Calculations on HfFeZn11 (C2/m) with r²SCAN yield an energy above the hull (EAH) of 35 meV/atom, a cohesive energy (E_coh) of 2.17 eV per atom, a D(E_F) of 0.29 per eV per atom, a Sommerfeld constant without mass enhancement of 8.8 mJ/(mol K²), a theoretical density of 8.49 g/cc and a DFT+SOC formation energy of -0.077 eV per atom. With r²SCAN, we obtain for La2Co2Ni (C2/m) an energy above the hull (EAH) of 68 meV/atom, a cohesive energy (E_coh) of 4.46 eV per atom, a D(E_F) of 0.64 per eV per atom, a Sommerfeld constant without mass enhancement of 7.55 mJ/(mol K²) and a theoretical density of 7.71 g/cc. With r²SCAN, we obtain for orthorhombic La5Y (No. 65) an energy above the hull (EAH) of 6 meV/atom, a cohesive energy (E_coh) of 3.96 eV per atom, a D(E_F) of 1.29 per eV per atom, a Sommerfeld constant without mass enhancement of 18.24 mJ/(mol K²) and a theoretical density of 5.82 g/cc. Calculations on Li2Cu2HfTe4 (C2/m) with r2SCAN+rVV10 yield an energy above the hull (EAH) of 66 meV/atom, a cohesive energy (E_coh) of 3.83 eV per atom, a D(E_F) of 0.10 per eV per atom, a Sommerfeld constant without mass enhancement of 2.16 mJ/(mol K²), a theoretical density of 6.52 g/cc and a DFT+SOC formation energy of -0.684 eV per atom.